We ran GGA-PBEsol on L12 ZrIr3 [Pm-3m] and found that its volumetric mass density is 18.24 g/cc, its mean nearest-neighbour distance is 2.780 Å, its lattice constant a is 3.932 Å and its Ir-site bond length averaged over the 12 nearest neighbours is 2.780 Å. Experiment gives it a = 3.94 Å (L1_2).